DFT results

1. Zn2Hg2SSeTe2 [Pmm2]: Stillinger-Weber (force field) volume of the conventional unit cell 217.5 Å³, number of atoms in the cell 8
2. C2H4N4 [P2_1/c]: rVV10 conventional cell volume 413.5 Å³, number of formula units Z 4, volume per atom 10.34 Å³
3. Ta6Nb3Te2S3 [P21/m]: r2SCAN meta-GGA volume of the unit cell 534.0 Å³, number of atoms in the cell 28, volume per atom 19.07 Å³
4. Bi3Sb [R3m]: PBEsol+D3(BJ) unit-cell volume (hexagonal axes) 386.5 Å³, number of formula units Z 3, volume per atom 32.20 Å³
5. WMo2N3 [P-3m1]: PET-MAD-S 1.6 (machine-learned potential) volume of the unit cell (Z = 2) 119.9 Å³
6. neptunium disilicide (NpSi2) [I4_1/amd]: DFT (PBEsol) volume of the conventional unit cell (Z = 4) 211.3 Å³
7. Cr3Si-type V3Ge: DFT-LDA cell volume V (8 atoms) 101.1 Å³, volume per atom 12.64 Å³
8. MgZnP2C2 [Pmm2]: r2SCAN meta-GGA unit-cell volume 98.75 Å³, number of formula units Z 1
9. Cd6SeS5 [P31m]: PBEsol+D3 conventional cell volume (Z = 1) 296.7 Å³
10. In2Ti2O7 [C2/m]: SCAN+rVV10 cell volume (22 atoms) 299.5 Å³
11. MoSi2-type Ti2Pd: PET-OMat-S (machine-learned potential) unit-cell volume 96.93 Å³, number of formula units Z 2, volume per atom 16.15 Å³
12. AgSbH5F [I4mm]: DFT (PBEsol) conventional cell volume 215.4 Å³, number of formula units Z 2
13. ZrP [Fm-3m]: DFT (PBE) volume of the conventional unit cell (Z = 4) 147.9 Å³
14. Pt2BiTe [P-3m1]: r²SCAN+rVV10 cell volume V 187.8 Å³, number of formula units Z 2
15. InAlPAs [P3m1]: r²SCAN+D3(BJ) unit cell volume 95.47 Å³, number of formula units Z 1
16. ordered BaGe0.5Si0.5 [P2_1/m]: r2SCAN meta-GGA cell volume (8 atoms) 258.8 Å³, volume per atom 32.35 Å³